DFT results

Ag4BrClI2 in #107 by vdW-DF-C09 → unit cell volume 426.6 Å³, number of formula units Z 2
hexagonal osmium diboride by r2SCAN → unit cell volume (Z = 2) 54.24 Å³
tantalum monosulfide in #194 by SevenNet-0 (machine-learned potential) → unit cell volume (4 atoms) 61.76 Å³
Cs3NbO8 in #121 by MACE-MPA-0 (machine-learned potential) → unit-cell volume (24 atoms) 480.0 Å³
VSn2 in P6222 by PBEsol → unit-cell volume 171.4 Å³, number of formula units Z 3
Cs3(CO3)F in #167 by r²SCAN+rVV10 → unit cell volume (hexagonal axes) 1044 Å³, number of atoms in the cell 48, volume per atom 21.75 Å³
MgCdZn8Se10 in #156 by PBEsol → unit cell volume 466.4 Å³, number of formula units Z 1, volume per atom 23.32 Å³
Cu2AlBS4 in #5 by TPSS → cell volume V (Z = 2) 262.1 Å³
W2MoO9 in Cmmm by PBE → conventional cell volume (Z = 2) 364.0 Å³
FeRu in #227 by PBEsol (remark: not the ground state) → volume of the unit cell (32 atoms) 388.2 Å³
Sc2Ru in #123 by r2SCAN (remark: doubtful) → unit cell volume 117.3 Å³, number of formula units Z 2, volume per atom 19.55 Å³
CsGaPH in #156 by PBEsol → volume of the unit cell 89.19 Å³, number of atoms in the cell 4
BaCaSb in #139 by HISS+SOC → volume of the unit cell 456.8 Å³, number of formula units Z 4, volume per atom 38.07 Å³
Si2GeN4 in #11 by PBE → unit cell volume 160.1 Å³, number of formula units Z 2
Li2BaP2O7 in Cmm2 by r2SCAN → volume of the unit cell (Z = 2) 285.8 Å³, volume per atom 11.91 Å³
ZrTlAlAs2 in #115 by PBEsol → unit cell volume (5 atoms) 131.2 Å³, volume per atom 26.24 Å³
TaNbSe8 in #89 by LDA → unit cell volume 221.1 Å³, number of formula units Z 1, volume per atom 22.11 Å³
Th(CO3)(OH)2 in #4 by r²SCAN+rVV10 → cell volume 171.5 Å³, number of formula units Z 2
BaAu2BP in I4mm by LDA → unit-cell volume 215.4 Å³, number of formula units Z 2
wurtzite magnesium oxide in #186 by HSE06 → unit cell volume 47.17 Å³, number of formula units Z 2, volume per atom 11.79 Å³
CdIn2SiO6 in #148 by SevenNet-0 (machine-learned potential) → unit cell volume (hexagonal axes) 357.3 Å³, number of formula units Z 3, volume per atom 11.91 Å³
Hf2Pt3 in I4/mmm by r²SCAN+D3(BJ) → unit-cell volume 173.7 Å³, number of atoms in the cell 10
Mg2SSe in P-4m2 by PBE → unit cell volume 102.1 Å³, number of formula units Z 1, volume per atom 25.52 Å³
α-tantalum by revPBE → cell volume 37.03 Å³, number of atoms in the cell 2
CsZn2AlS4 in #46 by r²SCAN+rVV10 → cell volume V 890.2 Å³, number of atoms in the cell 32, volume per atom 27.82 Å³
Ti3NbH8 in #221 by MS2 → volume of the unit cell 87.41 Å³, number of atoms in the cell 12
WTi4 in #12 by r2SCAN → unit cell volume (10 atoms) 167.6 Å³
Ag2MgHgAs2S6 in #1 by r2SCAN → unit cell volume 266.8 Å³, number of formula units Z 1
YMn6Ge6 in P6/mmm by r2SCAN → unit-cell volume 189.0 Å³, number of atoms in the cell 13
HgZn3S4 in Pm by Stillinger-Weber (force field) → volume of the conventional unit cell (8 atoms) 168.8 Å³, volume per atom 21.09 Å³
BaCa3Se4 in P4/mmm by PBEsol → conventional cell volume 225.3 Å³, number of formula units Z 1
NaMg2Zn2Bi3 in #166 by PET-MAD-S 1.6 (machine-learned potential) → conventional cell volume (hexagonal axes, Z = 3) 674.4 Å³, volume per atom 28.10 Å³